According to LDA, C₂P₄O₄Se₃ (space group C2/c) has an electron effective mass of 0.88 electron masses.
According to r2SCAN+rVV10, RbCdPuSe3 (space group Cmcm) has an energy above hull of 3 meV/atom, a cohesive energy of 3.78 eV/atom, a density of 6.18 g/cm³ and a formation energy with spin-orbit coupling of -1.435 eV/atom.
According to r²SCAN, Al₂BaSi₂ (space group P3̄m1) has a colour CIELAB (L*) of 70, a colour CIELAB (a*) of -1, a colour CIELAB (b*) of -7 and a colour CIELAB (C*) of 8.
At the r²SCAN level, YAs₃O₉ (space group Cc) (remark: signs depend on the cell's orientation) shows a piezoelectric stress coefficient (e31) of -0.01 C/m², a piezoelectric stress coefficient (e32) of 0.14 C/m², a piezoelectric stress coefficient (e33) of -0.06 C/m² and a piezoelectric stress coefficient (e35) of -0.10 C/m².